Calculated properties

compound, symmetry, functional, remark, result
orthorhombic BaBe2P2, No. 62, GGA-PBE, -, total magnetic moment per formula unit 0.00 μB
orthorhombic BaFO3Ta, No. 36, r²SCAN, -, magnetic moment per formula unit 0.00 μB
tetragonal Si2Th3, No. 127, r²SCANh, -, magnetic moment 0.00 μB per formula unit
TaVO4, P2/m, PBEsol+U, not the ground state, net magnetic moment 0.00 μB per formula unit
cubic Mo3OsReTa3, No. 206, r²SCAN, -, magnetic moment per formula unit 0.00 μB
monoclinic Ba2Si4Sr3, No. 14, r²SCAN, -, magnetic moment 1.76 μB/formula unit
2H-S2W, No. 194, r²SCAN+rVV10, -, total spin moment 0.00 μB per formula unit
monoclinic H3IO2, No. 4, r²SCAN+D4, -, total spin moment 0.00 μB per formula unit
tetragonal Al2F7S2Sc2, No. 139, r²SCAN, -, net magnetic moment 0.00 μB/formula unit
beta-SeSn, -, vdW-DF-cx, -, total spin moment 0.00 μB per formula unit
tetragonal NiO2Rb2, No. 139, GGA-PBEsol, other calculations of this phase find no net moment, magnetic moment 2.0 μB per formula unit
cubic Co3Nb4NiSn4, No. 215, r²SCAN, -, net magnetic moment 0.00 μB per formula unit
monoclinic BCs2F6Na, No. 7, r²SCAN, -, total magnetic moment per formula unit 0.00 μB
hexagonal CFLaO3, No. 189, r²SCAN, -, net moment per formula unit 0.00 μB
monoclinic CoLa2O6V, No. 14, r²SCAN, the magnetic order is undecided, total magnetic moment 2.0 μB per formula unit
orthorhombic Ge2S6Si, No. 68, r²SCAN+rVV10, -, net magnetic moment 0.00 μB per formula unit
tetragonal Ni5Pt4, No. 139, r²SCAN, -, total spin moment 5.65 μB per formula unit
tetragonal H4LiNi3, No. 139, r²SCAN, the magnetic order is undecided, M_tot per f.u. 0.00 μB
Rb2ScPaS4, P2/m, r²SCAN+rVV10, -, magnetic moment per formula unit 0.00 μB
monoclinic Cs3Ga2Mo3Te7, No. 12, r²SCAN+rVV10, -, magnetic moment per formula unit 0.00 μB
Ni3UO6, C2/m, r²SCAN+rVV10, -, net moment 0.00 μB/formula unit
HgSO3F2, P21/c, HSE06+D3, -, net magnetic moment 0.00 μB per formula unit
tetragonal F6NiPb2, No. 139, r²SCAN+U, -, magnetic moment 0.00 μB per formula unit
RbNd2CuS4, Cmcm, r²SCAN+rVV10, 4f moments left out, magnetic moment per formula unit 0.00 μB
monoclinic FeMnO3, No. 9, r²SCAN, the magnetic order is undecided, total magnetic moment 0.00 μB/formula unit
orthorhombic ClHLi2O, No. 63, r²SCAN+rVV10, -, magnetic moment 0.00 μB/formula unit
rhombohedral CoNiPt2, No. 166, HISS, another spin order may be lower, net magnetic moment 3.66 μB per formula unit
monoclinic Ce2Cl2I3, No. 12, r²SCAN+U, -, total spin moment per formula unit 0.00 μB
hexagonal NbScSn, No. 194, r²SCAN, -, magnetic moment 0.00 μB/formula unit
tetragonal AgAlPtRu, No. 129, GGA-PBEsol, doubtful, magnetic moment per formula unit 0.34 μB
A15 GeNb3, -, r²SCAN, the magnetic order is undecided, magnetic moment per formula unit 0.51 μB
tetragonal BeCu11InMg2Sn5Te20, No. 82, r²SCAN+rVV10, -, net magnetic moment 0.00 μB per formula unit